Simulation summary

Within G0W0 from r2SCAN, Cu5Te4 (P4mm) (start: r²SCAN) is found to have a lifetime of electrons at 2 eV by G0W0 of 11.8 fs, an inelastic mean free path of electrons at 2 eV by G0W0 of 6.8 nm, a lifetime of holes at 2 eV by G0W0 of 4.3 fs, an inelastic mean free path of holes at 2 eV by G0W0 of 0.8 nm and an inelastic mean free path of electrons at 5 eV by G0W0 of 1.4 nm. PtSn3Y (I4mm) was studied in DFT-r2SCAN, where its mean Bader basin volume (Y) equals 19.9 Å³, its mean Bader basin volume (Pt) equals 27.5 Å³ and its mean Bader basin volume (Sn) equals 26.5 Å³. Within DFT-PBEsol, AuRuZn2 (Fm-3m) is found to have an elastic constant C44 of 100.5 GPa, a Drude plasma energy (mean over directions) of 5.016 eV, a resistivity times mean free path, ρλ (mean over directions) of 12.57 10⁻¹⁶ Ω m², a Poisson's ratio (Hill average) of 0.339, a longitudinal speed of sound in a polycrystal of 4.622 km/s and a transverse speed of sound in a polycrystal of 2.284 km/s. Within vdW-DF-cx, the (001) facet of O6Pb2RuSr (P21/c) (t_film = 16.6 Å) is found to have a magnetic moment of 0.12 μB/atom.